When LiCdBr3 (P3m1) is calculated with r²SCAN+D4, the unit cell volume (5 atoms) is 140.2 Å³.

We ran MACE-MPA-0 (machine-learned potential) on MgCo2AsP (Fmm2) and found that its unit cell volume (Z = 4) is 278.5 Å³.

When TaNb2W4Al (P4/mmm) is calculated with MACE-MPA-0 (machine-learned potential), the unit cell volume (Z = 1) is 133.6 Å³.

When CuInSnSe4 (I-4) is calculated with HSE06+D3, the unit cell volume is 355.5 Å³, the number of formula units Z is 2 and the volume per atom is 25.39 Å³.